{"compound": "Pt₄Ca₄Ge₃", "space_group": "C2/c, no. 15", "method": "DFT (r2SCAN)", "electronic DOS at the Fermi energy [per eV per atom]": 0.28}
{"compound": "InZn₃ScO₆", "space_group": "R3m, no. 160", "system": "at 8 GPa", "method": "evGW0@r²SCAN", "calculated band gap Eg [eV]": 3.53}
{"compound": "C12H10Cu3N36O2", "space_group": "P-1", "method": "r²SCAN+rVV10", "mean atoms-in-molecules (AIM) charge on Cu [e]": 1.20, "mean atoms-in-molecules (AIM) charge on C [e]": 1.65, "mean atoms-in-molecules (AIM) charge on O [e]": -1.22, "mean atoms-in-molecules (AIM) charge on N [e]": -0.74, "mean atoms-in-molecules (AIM) charge on H [e]": 0.56}
{"compound": "ordered In₁.₅Al₀.₅F₃", "space_group": "Fmmm, no. 69", "system": "hole carriers", "method": "r²SCAN + SOC", "remark": "The undoped crystal's own electrons and holes change the coefficient by 10 μV/K or more up to 10¹⁸ per cm³ at 900 K, and the second set's often at heavier doping and lower temperature too. Those values hang on the gap, and on giving electrons and holes the same relaxation time. r2SCAN usually makes a gap too narrow. HSE06 gives these bands a gap of 1.75 eV", "S at carrier concentration 1e+18 cm⁻³ and T = 300 K [μV K⁻¹]": 545, "S at carrier concentration 1e+19 cm⁻³ and T = 300 K [μV K⁻¹]": 349, "S at carrier concentration 1e+20 cm⁻³ and T = 300 K [μV K⁻¹]": 165, "S at carrier concentration 1e+21 cm⁻³ and T = 300 K [μV K⁻¹]": 35}
{"compound": "RbC", "space_group": "P-62m", "method": "GW (G₀W₀@PBEsol)", "calculated Eg (direct) [eV]": 5.476}
{"compound": "CmCl₃", "space_group": "P6₃/m, no. 176", "method": "DFT (PBEsol)", "max. atomic spin moment ms [Bohr magnetons]": 6.676}
{"compound": "IrY₄TeSe₂", "space_group": "P2/m, no. 10", "method": "r²SCAN+rVV10", "shortest Y–Ir bond length [angstrom]": 2.77, "shortest Y–Se bond length [angstrom]": 2.87, "shortest Y–Te bond length [angstrom]": 3.03}
{"compound": "ZnYPO", "space_group": "R3̄m, no. 166", "system": "hole carriers", "method": "HSE06 + SOC", "S at carrier concentration 1e+18 cm⁻³ and T = 900 K [μV K⁻¹]": 641, "S at carrier concentration 1e+19 cm⁻³ and T = 900 K [μV K⁻¹]": 442, "S at carrier concentration 1e+20 cm⁻³ and T = 900 K [μV K⁻¹]": 246, "S at carrier concentration 1e+21 cm⁻³ and T = 900 K [μV K⁻¹]": 67}
{"compound": "TiTe (titanium monotelluride)", "space_group": "P4/nmm, no. 129", "system": "ultrathin sheet, 1 layer", "method": "DFT-LDA", "remark": "doubtful: it includes the strain energy of another functional's geometry", "formation energy [eV per atom]": -0.66}
{"compound": "K2ZrS4", "space_group": "Pbca", "method": "r²SCAN+rVV10", "energy separation ΔE to the next valence band [eV]": 0.00}
{"compound": "GaZnCuTi", "space_group": "Pmmm, no. 47", "method": "DFT (r2SCAN)", "3d-projected electron count per Ti site in the occupied bands": 3.1, "titanium 3d band centre (filled states only, Fermi level at zero) [eV]": -1.50, "3d-projected electron count per Cu site in the occupied bands": 9.7, "copper 3d band centre (filled states only, Fermi level at zero) [eV]": -3.13, "3d-projected electron count per Zn site in the occupied bands": 9.9, "zinc 3d band centre (filled states only, Fermi level at zero) [eV]": -7.35}
{"compound": "NbW₃P₆O₂₄", "space_group": "P1, no. 1", "method": "r²SCAN+U", "formation energy [eV per atom]": -2.42}